First-principles data

crystal	symmetry	case	method	remark	result
cubic trinickel tetrasulfide	No. 227	-	DFT-r2SCAN	metallic, and in good metals electrons carry most of the heat	bulk/shear modulus ratio 1.98; longitudinal acoustic velocity 5.93 km s⁻¹; sound velocity vT (shear mode) 3.26 km s⁻¹; mean sound speed 3.63 km s⁻¹; Debye temperature θD 439 K; minimum lattice thermal conductivity 1.1 W/mK
trigonal WSiGe	No. 153	-	PET-OMat-S (machine-learned potential)	-	lowest optical-branch frequency at the BZ center (negative for an imaginary mode) 117.1 1/cm
rhombohedral CoAuTe2	No. 166	-	DFT-r2SCAN	-	Co–Te nearest-neighbor distance 2.55 Å; Au–Te nearest-neighbor distance 2.60 Å
tungsten	-	dilute Rh impurity	DFT-r2SCAN	-	enthalpy of solution of Rh substituting for W 1.08 eV; enthalpy of solution of Rh substituting for W at the solubility limit 1.48 eV; misfit volume of substitutional rhodium on the tungsten sublattice -1.5 Å^3
Ba2In3Ge2	C2/m	-	DFT-r2SCAN	-	bulk modulus K 34 GPa
tetragonal Ti7Sn	No. 139	same cell size and shape as V7Sn	HISS	-	mean density of states in a window of roughly ±0.2 eV centred on EF 0.601 states/eV per atom
Mg4AsSe2Cl	I4/mmm	-	MVS	-	hole effective mass (harmonic mean over directions) 0.599 m_0
CaMg(AsO4)(OH)	P212121	temperature: 300	DFT-HSE06	-	lattice contribution to the thermal conductivity at room temperature, maximum over all directions (Boltzmann transport, HSE06) 2.82 W/mK; average isotopically pure lattice thermal conductivity at room temperature (BTE, HSE06) 2.62 W/mK; HSE06-BTE ratio of four-phonon to total scattering for heat-conducting modes at room temperature 9.5 %; phonon mean free path at 50% cumulative lattice thermal conductivity at room temperature (BTE, HSE06) 15.6 nm; lattice contribution to the a-axis thermal conductivity at room temperature (HSE06 + BTE) 2.66 W/mK; b-axis lattice thermal conductivity at room temperature (HSE06, phonon BTE) 2.29 W/mK